Computed values

[HSE] bixbyite In2O3 in Ia-3, Hf on In's site next to interstitial F (remark: Hf_In–F_i can rearrange into a lower defect): ε(+1/0) − Ev = 0.71 eV, Ec − ε(+1/0) = 1.89 eV
[r²SCAN] aluminum nitride, B_Al-Vac_Al pair (remark: B_Al–v_Al(+3) can rearrange into a lower defect; the host may rearrange around B_Al–v_Al(+3); B_Al–v_Al can rearrange into a lower defect): ε(+3/+1) − Ev = -0.44 eV
[HSE] ordered Ga0.5Al0.5Sb in I-42d, No. 122, point defect Vac_Al (remark: further charges may be stable): ε(+1/−1) − Ev = 0.23 eV, Ec − ε(+1/−1) = 1.19 eV
[HSE] WCu2O4 in P-1, No. 2, point defect Vac_O, 2i Wyckoff site with reduced coordinates (0.49, 0.45, 0.66) (remark: further charges may be stable): ε(+1/0) − Ev = 1.03 eV, Ec − ε(+1/0) = 1.31 eV
[r²SCAN] amorphous La40O60, point defect Pt_i, avg. over sites (remark: the same calculation in HSE06 failed its lab check; a learned potential made the glass): ε(+2/0) − Ev = 1.41 eV
[HSE] BaGe2As2 in P42mc, No. 105, point defect H_i: ε(+1/−1) − Ev = 0.53 eV, Ec − ε(+1/−1) = 0.17 eV
[DD-RSH-CAM] β-RuP4 in P-1, P vacancy, site 2i at 0.27 0.43 0.45 (remark: further charges may be stable): ε(+1/0) − Ev = 0.58 eV, Ec − ε(+1/0) = 1.20 eV, ε(0/−1) − Ev = 0.97 eV, Ec − ε(0/−1) = 0.80 eV, ε(−1/−2) − Ev = 1.40 eV, Ec − ε(−1/−2) = 0.37 eV
[r2SCAN with HSE06 band edges] SnMgAg2S4 in P-42m, No. 111, point defect Al_Sn: ε(0/−1) − Ev = 0.08 eV, Ec − ε(0/−1) = 1.51 eV
[DD-RSH-CAM] monoclinic ZrO2 in P21/c, Ag on Zr's site: ε(−2/−3) − Ev = 3.24 eV, Ec − ε(−2/−3) = 3.04 eV
[HSE] BaAl(BO3)F2 in P-62c, Mg on Al's site: ε(0/−1) − Ev = 1.21 eV, Ec − ε(0/−1) = 7.09 eV
[HSE] Sr7ZrB6O18 in R-3, No. 148, point defect Al_Zr (remark: further charges may be stable): ε(0/−1) − Ev = 0.84 eV, Ec − ε(0/−1) = 5.02 eV
[HSE] h-boron nitride in P63/mmc, No. 194, B_N-C_N pair: ε(+1/0) − Ev = 1.93 eV, Ec − ε(+1/0) = 3.63 eV, ε(0/−1) − Ev = 3.03 eV, Ec − ε(0/−1) = 2.52 eV, ε(−1/−2) − Ev = 4.66 eV, Ec − ε(−1/−2) = 0.90 eV
[HSE] Mg2AsN3 in Cmc21, N on As's site: ε(+4/+3) − Ev = 0.03 eV, Ec − ε(+4/+3) = 4.07 eV, ε(+1/0) − Ev = 1.27 eV, Ec − ε(+1/0) = 2.84 eV, ε(0/−1) − Ev = 3.04 eV, Ec − ε(0/−1) = 1.06 eV
[DD-RSH-CAM] NbCu2AgSe4 in P-42m, No. 111, point defect Mg_Cu (remark: further charges may be stable): ε(+1/0) − Ev = 1.60 eV, Ec − ε(+1/0) = 0.87 eV
[DD-RSH-CAM] Al2Si2O7 in C2/m, No. 12, point defect H_i (remark: The perfect crystal gains by a distortion that a defect or a carrier set off in another calculation, so it is probably unstable at 0 K, and these numbers are for the undistorted form): ε(+1/−1) − Ev = 6.65 eV, Ec − ε(+1/−1) = 2.87 eV
[DD-RSH-CAM] PtMgLa2O6 in P21/c, No. 14, point defect Vac_O, on the 4e position, fractional coordinates 0.34, 0.21, 0.04 (remark: further charges may be stable): ε(+2/+1) − Ev = 0.89 eV, Ec − ε(+2/+1) = 4.15 eV, ε(+1/0) − Ev = 1.88 eV, Ec − ε(+1/0) = 3.17 eV
[r2SCAN+rVV10 with HSE06 band edges] NaCsTe in P4/nmm, No. 129, point defect Sb_Te: ε(+1/0) − Ev = 0.48 eV, Ec − ε(+1/0) = 2.42 eV, ε(0/−1) − Ev = 1.46 eV, Ec − ε(0/−1) = 1.44 eV
[DD-RSH-CAM] InAlP2 in I-42d, Mg on In's site: ε(0/−1) − Ev = 0.05 eV, Ec − ε(0/−1) = 2.42 eV
[r2SCAN with HSE06 band edges] LaSb5O12 in R-3m, No. 166, point defect Vac_La (remark: further charges may be stable): ε(0/−3) − Ev = 0.64 eV, Ec − ε(0/−3) = 4.06 eV
[r2SCAN with HSE06 band edges] CoPSe in Pbca, Co vacancy (remark: further charges may be stable): ε(0/−1) − Ev = 0.77 eV, Ec − ε(0/−1) = 0.70 eV
[r2SCAN with HSE06 band edges] Sc4Ba3O9 in R-3m, No. 166, point defect K_Ba, direct coordinates 0 0 0.42, Wyckoff symbol 6c (remark: further charges may be stable): ε(0/−1) − Ev = 0.58 eV, Ec − ε(0/−1) = 4.38 eV
[r²SCAN] rhombohedral LaAlO3 in R-3c, N on O's site next to interstitial H (remark: the host may rearrange around N_O–H_i(+2)): ε(+4/+2) − Ev = 0.10 eV, ε(+2/0) − Ev = 0.23 eV
[PBE0] hafnon (hafnium orthosilicate), point defect Y_Hf: ε(0/−1) − Ev = 0.68 eV
[DD-RSH-CAM] barium copper sulfur fluoride in P4/nmm, No. 129, point defect Ba_Cu (remark: further charges may be stable): ε(+1/0) − Ev = 3.06 eV, Ec − ε(+1/0) = 0.69 eV, ε(0/−1) − Ev = 3.32 eV, Ec − ε(0/−1) = 0.43 eV, ε(−1/−3) − Ev = 3.68 eV, Ec − ε(−1/−3) = 0.07 eV
[HSE] ordered Mg0.5Hg0.5S in P3m1, No. 156, point defect Hg_Mg (remark: further charges may be stable): ε(+4/0) − Ev = 0.09 eV, Ec − ε(+4/0) = 1.64 eV
[DD-RSH-CAM] ZrSi2O6 in C2/c, No. 15, point defect P_Si (remark: further charges may be stable): ε(+1/0) − Ev = 7.25 eV, Ec − ε(+1/0) = 1.93 eV, ε(0/−1) − Ev = 7.77 eV, Ec − ε(0/−1) = 1.41 eV
[r2SCAN+rVV10 with HSE06 band edges] tin selenohypodiphosphate in P21/c, No. 14, point defect H_i (remark: further charges may be stable): ε(+1/−1) − Ev = 0.95 eV, Ec − ε(+1/−1) = 0.76 eV
[r2SCAN with HSE06 band edges] 4H-silicon carbide, point defect Ar_i: ε(+2/+1) − Ev = 1.43 eV, Ec − ε(+2/+1) = 1.72 eV, ε(+1/0) − Ev = 1.88 eV, Ec − ε(+1/0) = 1.26 eV
[r2SCAN with HSE06 band edges] brownmillerite In2Sr2O5, point defect Sn_In, Wyckoff position 4a (0, 0, 0.49): ε(+1/0) − Ev = 2.28 eV, Ec − ε(+1/0) = 0.03 eV
[HSE] Ba2CaC6O6N6 in R-3, Mn on Ca's site: ε(+2/+1) − Ev = 0.34 eV, Ec − ε(+2/+1) = 5.69 eV, ε(+1/0) − Ev = 1.31 eV, Ec − ε(+1/0) = 4.72 eV
[HSE] Bi3LuO6 in R-3, No. 148, point defect Bi_Lu, Wyckoff position 3a (0, 0, 0) (remark: further charges may be stable): ε(+2/0) − Ev = 1.29 eV, Ec − ε(+2/0) = 2.16 eV
[r2SCAN with HSE06 band edges] hexaindium heptasulfide in P21/m, No. 11, point defect F_S, on the 2e position, fractional coordinates 0.83, 0.25, 0.97: ε(+1/0) − Ev = 0.80 eV, Ec − ε(+1/0) = 0.01 eV